Calculated properties

Crystal; Space group; Functional; Remark; Result
Cs2GeTe3O12; R-3m; r²SCAN; -; unit cell volume (hexagonal axes, 54 atoms) 764.6 Å³
C16H16Cl2O2Sn; Cc; r2SCAN+rVV10; -; unit-cell volume (Z = 4) 1631 Å³
Ag2CdSnSSe3; Cm; PET-OMAD-S (machine-learned potential); -; unit cell volume (Z = 2) 420.2 Å³
LaAlNb2O8; P2; PBEsol; -; "unit cell volume (Z = 1) 143.3 Å³; volume per atom 11.94 Å³"
selenium(IV) oxide (SeO2); Pbca; r2SCAN+rVV10; -; "unit cell volume 336.7 Å³; number of atoms in the cell 24"
GdEr4Al15; R-3m; r²SCAN; -; conventional cell volume (hexagonal axes, Z = 3) 1131 Å³
Hg2Zn2TeS3; Cm; r²SCAN; -; "unit-cell volume 394.9 Å³; number of formula units Z 2; volume per atom 24.68 Å³"
CsPt2Se3; R-3m; PBEsol; -; volume of the conventional unit cell (hexagonal axes, Z = 6) 1002 Å³
AuIn; P4/nmm; HSE06; -; "cell volume V 84.83 Å³; number of atoms in the cell 4"
Lu2AlGaO6; Cm; MACE-MPA-0 (machine-learned potential); -; "cell volume V 236.9 Å³; number of formula units Z 2; volume per atom 11.85 Å³"
Ru6Cu2IrCo6; Cm; PBEsol; not the ground state; "unit cell volume 361.7 Å³; number of formula units Z 2"
LaScIr; P4/nmm; r²SCAN; -; "unit cell volume 143.0 Å³; number of atoms in the cell 6; volume per atom 23.84 Å³"
Li4OBr2; P-6; r2SCAN+rVV10; -; "unit-cell volume (Z = 1) 122.7 Å³; volume per atom 17.53 Å³"
TiRu5Ga4; P4/mmm; r²SCAN; -; unit cell volume (Z = 1) 136.7 Å³
TiNiSi2; Pmn21; PET-OMat-S (machine-learned potential); -; "unit-cell volume 104.6 Å³; number of atoms in the cell 8"
WTeO6; R-3; r²SCAN; -; volume of the conventional unit cell (hexagonal axes, 24 atoms) 291.8 Å³
tetragonal barium tungsten oxide; -; r²SCAN; -; "unit cell volume 404.2 Å³; number of formula units Z 4"
ordered In0.4Ga0.4Al0.2P; R3m; GFN1-xTB (tight binding); -; "cell volume V (hexagonal axes) 705.1 Å³; number of atoms in the cell 30"
TaNbMnRu3; I4/mmm; r²SCAN; -; "unit-cell volume 367.6 Å³; number of formula units Z 4"
Cu5Ga; Cmmm; HSE06; -; "unit-cell volume (12 atoms) 148.8 Å³; volume per atom 12.40 Å³"
RbCuS; Pnma; PBE; -; "conventional cell volume 410.0 Å³; number of formula units Z 4"
InB4P4Sb; Imm2; PBEsol; -; "unit-cell volume 299.2 Å³; number of atoms in the cell 20"
tetragonal LaOF; P4/nmm; r²SCAN; -; "volume of the conventional unit cell 96.84 Å³; number of formula units Z 2"
TaMnRh6; P4/mmm; r²SCAN; -; "unit-cell volume 113.5 Å³; number of formula units Z 1; volume per atom 14.19 Å³"
cadmium germanium nitride (CdGeN2); I-42d; HSE06; -; "unit cell volume 207.9 Å³; number of formula units Z 4"
LaPtSiGe; Amm2; r²SCAN; -; "unit cell volume 326.7 Å³; number of atoms in the cell 16"
LaRuGeH; P4/nmm; r²SCAN; -; cell volume V (8 atoms) 138.7 Å³
Ba3Hf2SnO9; P-3m1; PBEsol; -; unit cell volume (15 atoms) 213.8 Å³
ordered In0.25Ga0.75Se0.5S0.5; P3m1; r2SCAN+D4; -; "unit-cell volume 195.1 Å³; number of atoms in the cell 8"
AgAlSe2O8; C2/m; r²SCAN; -; "cell volume V (24 atoms) 310.8 Å³; volume per atom 12.95 Å³"
Ge5C3; P3m1; PBE; -; "cell volume 126.2 Å³; number of atoms in the cell 8; volume per atom 15.78 Å³"
trithorium tetranitride (Th3N4); R-3m; HSE06+D3; -; "unit cell volume (hexagonal axes) 341.7 Å³; number of atoms in the cell 21; volume per atom 16.27 Å³"